DFT results

formula  symmetry  case  method  remark  result
chalcopyrite BeSnAs2  I-42d  (101) surface  r2SCAN+rVV10  -  γ_surf 1.0 J m⁻²
AgIn2BiS2  I-4m2  -  DFT (LDA)  -  ΔHf -0.3 eV per atom
Ba2SrSb2  P-3m1  -  PET-OMat-S (machine-learned potential)  without LO-TO splitting  highest-frequency Γ mode without LO–TO splitting 112 1/cm
HfMo2N4(121) surface  Pnnm  -  DFT (r2SCAN)  -  γ_surf 2.3 J m⁻²
LiAgSn2Br6  R3  -  r2SCAN+rVV10  -  energy above the convex hull 36 meV per atom; atomization energy per atom 2.96 eV per atom; ρ 4.60 g/cm3; ΔEf with SOC -0.889 eV per atom
Y4SnSbSeS  P2/m  -  DFT (PBEsol)  -  longitudinal sound velocity vl (polycrystalline) 4.655 km s⁻¹; polycrystalline transverse sound velocity 2.644 km s⁻¹; Debye characteristic temperature from elastic data 298.4 K
SrCuInSe3  P2_1/m  -  r2SCAN+rVV10  -  mean energy of the filled selenium 4p states measured from the valence band edge -3.12 eV
Mg14GaSb  Amm2  -  DFT (r2SCAN)  -  Ga-4s N(EF) per eV per Ga atom 0.057; Ga-4p N(EF) per eV per Ga atom 0.42; Sb-5s N(EF) per eV per Sb atom 0.050; Sb-5p N(EF) per eV per Sb atom 0.21
CuAu3Ga  P-1  -  DFT (r2SCAN)  -  DOS(EF) 0.29 per eV per atom
Mg4VO5  R-3m  bands: r2scan, kelvin: 600  r2SCAN+DMFT on the frontier bands at 600 K, paramagnetic  -  calculated electronic gap of the paramagnetic phase from dynamical mean-field theory applied to the frontier bands 5.3 eV; persistent local magnetic moment along one axis in the paramagnetic state (frontier-band DMFT) 3 μB
Nb6VRu  I4/mmm  -  DFT (r2SCAN)  -  plasma frequency ωp 5.50 eV; rms band velocity at the Fermi level 5.05 ×10⁵ m/s; λ × ρ0 8.70 ×10⁻¹⁶ Ω m²; minimum plasma energy ħω_p 4.15 eV; largest intraband plasma frequency 6.06 eV; product of resistivity and electron mean free path along the most favourable axis 7.17 ×10⁻¹⁶ Ω m²
Pb2CrF7(011) surface  P2_1/c  F-terminated, with F, F, Cr, F, Pb and F beneath  r2SCAN+U  -  shift of the outer F atoms toward the vacuum, relative to the slab midplane -0.32 Å
FrBrCl2  R-3m  -  r2SCAN+rVV10 shifted to the HSE06 gap  -  calculated absorption edge offset above Eg 0.28 eV; direct absorption onset at α = 10 μm⁻¹ 4.83 eV; 589 nm absorption coefficient due to k-conserving transitions 0.00 per μm; ideal solar conversion efficiency of a 0.5 micron thick PV cell without phonon-assisted absorption 0.1 %
NbRh on GaN(0001)  -  -  r2SCAN with HSE06 band edges  this method failed its lab check  n-type Schottky barrier height 0.75 eV; p-type Schottky barrier height 2.40 eV
tetragonal zircon BiVO4  I41/amd  Sn on Bi's site, in the growth that favours it most  r2SCAN with HSE06 band edges  -  energy of formation for net charge 0 with the electron chemical potential at the VBM 1.85 eV; energy of formation for net charge -1 with the electron chemical potential at the VBM 3.88 eV
CdS(0001) covered by Y3Si5  -  -  r2SCAN with HSE06 band edges  this method failed a lab check: a barrier's change between two contacts on one III–V crystal; this method failed a lab check: a barrier's change between two nitrides or other such compounds on Si or Ge  n-type Schottky barrier height 0.983 eV; p-type Schottky barrier height 1.18 eV
LuRhH6  R-3m  -  DFT (PBEsol)  -  mh* (harmonic average over directions) 0.196 mₑ; GH 50.17 GPa; Young's modulus (Voigt–Reuss–Hill average) 126.8 GPa; elastic stiffness coefficient c11 179.1 GPa; elastic stiffness coefficient c12 49.10 GPa
SrAlO(BO3)  Pccn  -  DFT (r2SCAN)  -  volume 14 Å^3/atom
Ti8PdSi2Bi4  I-42m  -  DFT (r2SCAN)  -  magnitude of CQ(Pd) 2.46 MHz; highest nuclear quadrupole resonance frequency of palladium 0.738 MHz; principal component of the electric field gradient at the silicon site 3.44 ×10²¹ V/m²; ηQ(Si) 0.18; principal component of the electric field gradient at the bismuth site -15.2 ×10²¹ V/m²; ηQ(Bi) 0.89
SrNiRhSi2  I-4m2  -  DFT (r2SCAN)  -  electron spin polarisation at εF -12 %
Mg2GeSe4  Pnma  interstitial H, in the growth that favours it most  r2SCAN with HSE06 band edges  -  formation energy (EF = Eg/2) 1.46 eV
Au7Sb  C2/m  -  DFT (r2SCAN)  -  C44 27.8 GPa; C55 9.4 GPa; C66 21.3 GPa; C15 -7.4 GPa; C25 -2.3 GPa; C35 -11.7 GPa
RhPt5Zn6  P2/m  -  DFT (r2SCAN)  -  Rh-4d N(EF) per eV per Rh atom 0.48; Pt-5d N(EF) per eV per Pt atom 0.19; Zn-3d N(EF) per eV per Zn atom 0.010
ZrTi3N4  Cmmm  -  DFT (r2SCAN)  -  energy below which phonons contribute half of the electrical resistivity at 77 K 20 meV